Compound & Symmetry & Method & Remark & Bulk-to-shear modulus ratio & Longitudinal sound velocity [km/s] & Shear wave velocity [km/s] & Debye sound velocity vD [km/s] & ΘD [K] & κ_min [W m⁻¹ K⁻¹] \\
\hline
tetragonal MgTi₂ & I4/mmm & r²SCAN & metallic, and in good metals electrons carry most of the heat & 1.88 & 6.13 & 3.42 & 3.81 & 427 & 1.0 \\
cubic Mg₂IrCu & Fm3̄m & r²SCAN & metallic, and in good metals electrons carry most of the heat & 3.76 & 4.26 & 1.89 & 2.13 & 258 & 0.74 \\
cubic RbNi₂F₆ & Fd3̄m & r²SCAN+U & metallic, and in good metals electrons carry most of the heat & 2.04 & 5.08 & 2.77 & 3.09 & 380 & 1.0 \\
hexagonal ZrNi₂Al₃ & P6/mmm & r²SCAN & metallic, and in good metals electrons carry most of the heat & 1.48 & 7.15 & 4.27 & 4.72 & 575 & 1.5 \\
triclinic AuAsSe₄ & P1̄ & r²SCAN+rVV10 & - & 1.95 & 2.24 & 1.24 & 1.38 & 133 & 0.28 \\
ScCrPt4Ga2 & P4/mmm & r²SCAN & metallic, and in good metals electrons carry most of the heat & 2.87 & 4.43 & 2.16 & 2.43 & 292 & 0.79 \\
SrCuSeF & P4/nmm & r²SCAN & - & 2.33 & 4.28 & 2.24 & 2.50 & 284 & 0.71 \\
ScPt8 & I4/mmm & r²SCAN & metallic, and in good metals electrons carry most of the heat & 2.80 & 4.36 & 2.15 & 2.41 & 288 & 0.77 \\